mTASK run on NbWS4 (R-3m), 2 + 2 superlattice finished: computed band gap E_g = 0.00 eV
r²SCAN run on MnCoGe (Pnma) finished: formation energy from the elements = -0.22 eV/atom
r2SCAN+rVV10 run on Cs8Sb2Te (Immm) finished: energy above the ground-state hull = 5 meV/atom, cohesive energy per atom = 2.06 eV/atom, ρ = 4.36 g/cc, ΔE_f with SOC = -0.759 eV/atom
r2SCAN+rVV10 with HSE06 band edges run on 1L-SnS/1L-PtTeSe finished: E_c(top layer) - E_c(bottom layer) = 1.12 eV
r2SCAN+rVV10 with HSE06 band edges run on Sr3AlAs3 (Cmce), C on As's site, site 8f at 0 0.21 0.4 finished: ZPL (e⁻ capture at q = 0) = 1.14 eV, lattice reorganization energy λ (e⁻ capture, initial q = 0) = 0.37 eV, mean phonon energy of the q → q − 1 electron-capture transition with q = 0 = 32 meV, Huang–Rhys factor S (lower bound, electron capture, q = 0) = 11.5, classical ΔE_b for nonradiative electron capture at charge 0 = 0.40 eV, E_em (radiative e⁻ capture, initial charge 0) = 0.77 eV
HSE run on monoclinic Ga2O3, Mg incorporated on the Ga sublattice neighboring Zn incorporated on the Ga sublattice (remark: the host may rearrange around Mg_Ga–Zn_Ga(+1)) finished: pairing energy (Mg_Ga⁰ + Zn_Ga⁺ -> (Mg_Ga–Zn_Ga)⁺, > 0 is attractive) = 0.40 eV
r²SCAN run on Sr2PdAu3 (Pmm2) finished: Pd-site V_zz = 5.80 ×10²¹ V/m², η of the EFG at Pd = 0.01, absolute value of the nuclear quadrupole coupling constant of palladium = 92.5 MHz, highest-frequency Pd NQR line = 27.8 MHz
r2SCAN+rVV10 run on (001) SrSi7N10 surface (Pc) (remark: may be polar) finished: surface energy = 2.65 J/m2
r²SCAN run on monazite-type BiAsO4 finished: rms atomic displacement of bismuth per Cartesian direction at 0 K = 0.034 angstrom, rms atomic displacement of arsenic per Cartesian direction at 0 K = 0.036 angstrom, rms atomic displacement of oxygen per Cartesian direction at 0 K = 0.062 angstrom
r²SCAN run on RbMoSbO6 (Imma) finished: shear modulus = 88 GPa, modulus of elasticity = 214 GPa
r2SCAN+rVV10 run on ζ-Fe2N-type W2C(010)/cubic BeS(110) (remark: this method failed a lab check: work of separation) finished: ideal work of separation (W_sep) = 2.25 J/m2
r²SCAN run on Ca3AuSi2 (P21/c) finished: DOS at the Fermi level = 0.34 per eV per atom
r2SCAN+rVV10 run on C24H24FeN6O2Se2 (P-1) finished: energy above the ground-state hull = 230 meV/atom, cohesive energy per atom = 4.91 eV/atom, ρ = 1.75 g/cc
r²SCAN run on Ni2Au3CuSn6 (P-31m), (11-20) surface, 3.6 Å film finished: surface energy = 0.77 J/m2
r2SCAN+rVV10 run on monoclinic MoTe2(001)/TaN(10-10) [P-6m2] finished: ideal work of separation (W_sep) = 0.421 J/m2, minimum interfacial distance = 3.28 angstrom, work function difference (film minus the substrate) = -0.821 eV
r²SCAN run on Y3RuAg2 (P4/mmm) finished: 4d-projected electron count per Y site in the occupied bands = 2.1, yttrium 4d band centre (filled states only, Fermi level at zero) = -1.94 eV, 4d-projected electron count per Ru site in the occupied bands = 7.5, ruthenium 4d band centre (filled states only, Fermi level at zero) = -1.83 eV, 4d-projected electron count per Ag site in the occupied bands = 9.7, silver 4d band centre (filled states only, Fermi level at zero) = -5.31 eV
GGA-PBEsol run on (111) HfTi4N surface (C2/c) finished: surface energy = 2.26 J/m2
r2SCAN shifted to the HSE06 gap run on CaScGa (Pnma) finished: refractive index for 589 nm light polarised parallel to the a-axis = 2.72, refractive index n along [010] at λ = 589 nm = 3.04, refractive index along the c axis at 589 nm = 2.79
HSE06+SOC run on Sc2TeO6 (P321), holes (remark: The holes are so heavy that they may hop rather than move in bands, which the calculation assumes) finished: 600 K Seebeck coefficient when doped to 1e+18 carriers per cubic centimeter = 831 μV/K, 600 K Seebeck coefficient when doped to 1e+19 carriers per cubic centimeter = 633 μV/K, 600 K Seebeck coefficient when doped to 1e+20 carriers per cubic centimeter = 435 μV/K, 600 K Seebeck coefficient when doped to 1e+21 carriers per cubic centimeter = 239 μV/K
HSE run on C4H8Cl2CuN2O4 (C2/c) finished: computed smallest direct band-gap energy E_g,dir = 3.29 eV
r²SCAN run on Ti8C5 (R-3m) finished: shear modulus = 71.6 GPa, modulus of elasticity = 188 GPa, Poisson's ratio (μ) = 0.31, ρ = 4.60 g/cc, K = 160 GPa, Ranganathan–Ostoja-Starzewski anisotropy index = 4.1
r2SCAN+SOC run on wurtzite BP, holes finished: 300 K Seebeck coefficient when doped to 1e+18 carriers per cubic centimeter = 435 μV/K, 300 K Seebeck coefficient when doped to 1e+19 carriers per cubic centimeter = 246 μV/K, 300 K Seebeck coefficient when doped to 1e+20 carriers per cubic centimeter = 90 μV/K
r²SCAN run on Ca2AgWO6 (P21/c) finished: formation energy from the elements = -2.36 eV/atom
r2SCAN+U shifted to the HSE06 gap run on trigonal weberite Na2MnCrF7 finished: direct optical absorption onset E_onset at 1 μm⁻¹ = 4.46 eV, computed optical absorption onset relative to E_g = 0.01 eV, direct optical absorption onset E_onset at 10 μm⁻¹ = 4.75 eV, direct absorption coefficient at 589 nm = 0.00 per μm, theoretical maximum power conversion efficiency of a 0.5 μm thick solar cell from direct absorption = 0.0 %
r²SCAN run on F interstitial at the Al(001)/Si(001) interface, 1.69×10¹⁴ per cm² (remark: another sort of site lies lower; the contact is strongly strained; a lone dopant may differ; an idealized interface; this method failed its lab check) finished: segregation energy from bulk Si = -2.29 eV, segregation energy from bulk Al = -1.76 eV, partitioning energy (bulk Al minus bulk Si) = -0.53 eV
r2SCAN with HSE06 band edges run on AgCu2PSe4 (I-42m), Br incorporated on the Se sublattice (remark: further charges may be stable) finished: acceptor ionization energy (0/-) = 0.69 eV, (0/-) thermodynamic transition level below the conduction band edge = 0.56 eV
r2SCAN+rVV10 run on AgHg2I5 (P1) finished: energy above the ground-state hull = 36 meV/atom, cohesive energy per atom = 1.77 eV/atom, ρ = 6.15 g/cc, ΔE_f with SOC = -0.275 eV/atom
r2SCAN+rVV10 run on a-Ti0.5Bi0.45Ge0.05O1.775 (remark: a learned potential made the glass) finished: harmonic vibrational heat capacity per unit mass at 100 K = 0.162 kJ/(kg K), harmonic vibrational heat capacity per unit mass at 150 K = 0.233 kJ/(kg K), harmonic vibrational heat capacity per unit mass at 200 K = 0.288 kJ/(kg K), harmonic vibrational heat capacity per unit mass at 250 K = 0.329 kJ/(kg K), harmonic vibrational heat capacity per unit mass at room temperature = 0.358 kJ/(kg K), harmonic vibrational heat capacity per unit mass at 400 K = 0.395 kJ/(kg K)
r2SCAN+rVV10 run on Sr3S2I2 (C2/m) finished: formation energy from the elements = -2.19 eV/atom
BEEF-vdW run on Ti2Ni4ZnAl (P-3m1), -3.6% uniaxial strain along [1-100], other dimensions held finished: D(E) averaged from about 0.2 eV below to about 0.2 eV above E_F = 0.800 states/eV per atom, strain-induced change in total energy = 14.01 meV/atom, uniaxial stress (+ tensile, − compressive) = -9.223 GPa
GGA-PBEsol run on Mg2Ag6In (P42/mnm) finished: formation energy from the elements = -0.16 eV/atom
HSE06+BSE run on RbKMgGeO4 (I-4) finished: binding energy E_b of the lowest-energy direct exciton = 0.781 eV, refractive index at 589 nm including excitonic effects = 1.764